r2SCAN predicts that MgPrSi2 (I4_1/amd, No. 141) has an elastic modulus c11 of 141 GPa, an elastic modulus c12 of 39.9 GPa, an elastic modulus c13 of 38.1 GPa, an elastic modulus c33 of 185 GPa, an elastic modulus c44 of 54.5 GPa and an elastic modulus c66 of 60.7 GPa.

r²SCAN+U+rVV10 predicts that ZrCo3O5 (Pc, No. 7) has a computed smallest valence-to-conduction band separation at the same k-point of 1.47 eV.

r2SCAN predicts that PtNiGe2Si2 (R-3m) (-1.2% uniaxial strain along [0001]) has a frequency of the lowest Γ-point optical mode (negative values denote imaginary frequencies) of 58.39 cm-1.

r2SCAN predicts that Ga3Nb2Ta4C3 (C2/c, No. 15) has a 5d orbital population per Ta atom (occupied states) of 3.9, an occupied Ta 5d band center relative to the Fermi level of -3.63 eV, a 4d orbital population per Nb atom (occupied states) of 4.1, an occupied Nb 4d band center relative to the Fermi level of -3.43 eV, a 4s orbital population per Ga atom (occupied states) of 1.1 and an occupied Ga 4s band center relative to the Fermi level of -6.79 eV.

r2SCAN predicts that ZnCoTi (P4mm, No. 99) has a net spin moment of 0.1 μB/atom.

HSE06 predicts that the molybdenum interstitial (Mo_i) in ceria (CeO2) has a ZPL position for hole capture by a center of charge +3 of 1.85 eV, a Franck-Condon shift d_FC for capture of a hole by a center of charge +3 of 0.59 eV, a mean phonon energy of the q → q + 1 hole-capture transition with q = +3 of 56 meV, a lower-bound Huang-Rhys factor for capture of a hole by the defect with charge +3 of 10.6, a classical barrier for nonradiative hole capture in charge state +3 of 0.67 eV and a luminescence band maximum for radiative capture of a hole by the defect with charge +3 of 1.26 eV.

r²SCAN+rVV10 with HSE06 band edges predicts that a rhombohedral RbNdO2(0001)/rhombohedral Bi2Se3(0001) junction (remark: 4f levels left out) has a barrier height for holes going from RbNdO2 to Bi2Se3 of 0.51 eV.

r²SCAN with hybrid band edges gives amorphous AlPO4 on InGaAs2 (remark: a learned potential made the glass; this method failed its lab check) a barrier height for electrons going from InGaAs2 to AlPO4 of 4.843 eV and a barrier height for holes going from InGaAs2 to AlPO4 of 3.701 eV.

HSE06 predicts that NaKTeCl6 (P312, No. 149) has a computed electronic band gap of 3.8 eV.

r²SCAN+rVV10 gives TaNaSe2 (P6_3/mmc, No. 194) a ΔE_f of -1.1 eV/atom.

r2SCAN predicts that MnNi3Ga2 (P-3m1) (-0.75% biaxial strain in the (0001) plane) has a frequency of the lowest Γ-point optical mode (negative values denote imaginary frequencies) of 87.41 cm-1.

r²SCAN+rVV10 predicts that Sc2SeTe2 (R3m, No. 160) (+2.4% biaxial strain parallel to (0001), zero out-of-plane strain) has an average nearest-neighbour interatomic distance of 2.835 Å, a shortest center-to-vertex distance in the Se coordination polyhedron of 2.655 Å and a longest Se bond length in the first coordination shell of 2.921 Å.